{"formula": "Ag3ScCl6", "sg": "R-3", "xc": "PBEsol+SOC", "remark": "doubtful", "me* [m0]": 1.69}